First-principles data

At the GGA-PBEsol level, Sc3InAlN5 (R3m) (+0.75% biaxial strain in the (10-10) plane) shows a hole effective mass mh* harmonically averaged over directions of 0.624 m_e, an E_strained − E_unstrained of 1.557 meV atom⁻¹ and an average of the two in-plane principal stresses (tension taken as positive) of 3.224 GPa.
According to GAM, AgZnPS4 (I-4) has a hole effective mass mh* harmonically averaged over directions of 0.877 m_e.
At the r²SCAN level, Na2Ga2OSe3 (C2) shows a hole effective mass mh* harmonically averaged over directions of 1.330 m_e.
According to LMBJ, BaPdSe2O6 (C2/c) has a hole effective mass mh* harmonically averaged over directions of 3.204 m_e.
At the r2SCAN+D3(BJ) level, WSeCl4 (P-1) (remark: doubtful) shows a hole effective mass mh* harmonically averaged over directions of 2.032 m_e.
At the DFT-LDA level, SrCu2SiS3Se (P1) shows a hole effective mass mh* harmonically averaged over directions of 1.205 m_e.
According to GGA-PBEsol, hexagonal ZnSe (-2.25% uniaxial strain along [1-100], other dimensions held) has a hole effective mass mh* harmonically averaged over directions of 0.272 m_e, an E_strained − E_unstrained of 3.784 meV atom⁻¹ and a longitudinal stress in uniaxial tension (+) or compression (−) of -2.436 GPa. Experimentally, unstrained ZnSe (F-43m) has a hole mass of 0.6 m_e (density-of-states).
According to r²SCAN, GeSi13 (Cm) (at 1 GPa) has a hole effective mass mh* harmonically averaged over directions of 0.215 m_e.
At the vdW-DF3-opt1 level, Ca2Y2AgAuSe2Te4 (Amm2) shows a hole effective mass mh* harmonically averaged over directions of 0.314 m_e.
At the HISS level, CuV2O6 (P-1) (remark: doubtful) shows a hole effective mass mh* harmonically averaged over directions of 2.750 m_e.
According to r²SCAN, HgZn3Se3Te (P3m1) has a hole effective mass mh* harmonically averaged over directions of 0.218 m_e.
At the MVS level, Be2SbN3 (Cmc21) shows a hole effective mass mh* harmonically averaged over directions of 0.618 m_e.